Computed values

BaTi<sub>5</sub>O<sub>11</sub> (No. 14), neutral point defect V<sub>Ba</sub>, Ba-rich chemical potentials by DFT (r2SCAN) → change of net moment 0.0 μB
Ba3Zr2Se7 (I4/mmm) by r²SCAN+rVV10 → theoretical band gap 0.40 eV
AlB2-type ZrB<sub>2</sub>(10-11), outermost layer B, subsurface Zr by DFT (r2SCAN) → outer atoms move out from slab middle (B) -0.14 Å
1T-ZrTe<sub>2</sub>, conduction-band electrons by HSE06 + spin-orbit coupling → Seebeck coefficient at 300 K (doping 1e+18 per cm³) -16 μV/K, Seebeck coefficient at 300 K (doping 1e+19 per cm³) -16 μV/K, Seebeck coefficient at 300 K (doping 1e+20 per cm³) -18 μV/K, Seebeck coefficient at 300 K (doping 1e+21 per cm³) -27 μV/K
La<sub>4</sub>PdCuZn<sub>2</sub> (No. 187) by BEEF-vdW → volume 27.7 Å³ per atom
YGaN<sub>2</sub> (No. 115) by DFT (LDA) → lowest optical phonon at the zone centre (negative if imaginary) 164.8 cm⁻¹
CoPdCu2N (P4/mmm) by PET-OMat-S (machine-learned potential) → lowest optical phonon at the zone centre (negative if imaginary) 117.8 cm⁻¹
γ-CuI by HSE06+D3 → energy of formation -0.27 eV per atom [experimental value: formation enthalpy = -67.8 kJ/mol (298.15 K)]
SrCaPd<sub>2</sub>Al<sub>4</sub>Si<sub>2</sub> (No. 5), (100) in-plane biaxial strain of +2.4% by DFT-PBEsol → volume 19.2 Å³ per atom
Ba<sub>2</sub>RhH<sub>6</sub>(110) (No. 225) by DFT (r2SCAN) → surface energy 0.62 J/m²
NaLi<sub>2</sub>AlF<sub>6</sub> (No. 146) by DFT (r2SCAN) → field gradient Vzz (Na) 0.29 ×10²¹ V/m², field gradient's asymmetry (Na) 0.00, quadrupole coupling size (Na) 0.727 MHz, highest NQR line (Na) 0.364 MHz, field gradient Vzz (Al) 0.009 ×10²¹ V/m², field gradient's asymmetry (Al) 0.00
ScAs/c-BN(110) by r²SCAN with HSE06 band edges (remark: this method failed its lab check) → electron barrier 2.76 eV, hole barrier 3.02 eV
Ag<sub>2</sub>CdGeTe<sub>2</sub>Se<sub>2</sub> (No. 5) by r²SCAN+rVV10 → net moment 0.00 μB per atom
monoclinic MoO<sub>2</sub>(10-1) deposited on Bi<sub>2</sub>Te<sub>2</sub>Se(0001) by r²SCAN+rVV10 (remark: this method failed a lab check: work of separation) → work of separation 0.232 J/m²
amorphous TiO2, In on Ti's site, mean over sites by DFT (r2SCAN) (remark: the same calculation in HSE06 failed its lab check; a learned potential made the glass) → transition level above valence band (0/-1) 0.51 eV, transition level above valence band (-1/-2) 3.04 eV, transition level above valence band (-2/-3) 2.92 eV, transition level above valence band (-1/-3) 2.98 eV
non-crystalline (HfO<sub>2</sub>)<sub>0.611</sub>(Sc<sub>2</sub>O<sub>3</sub>)<sub>0.306</sub>(Y<sub>2</sub>O<sub>3</sub>)<sub>0.083</sub> by r²SCAN+rVV10 (remark: a learned potential made the glass) → mean Born charge (Hf) 4.92 e, mean Born charge (O) -2.47 e, mean Born charge (Sc) 3.75 e, mean Born charge (Y) 3.88 e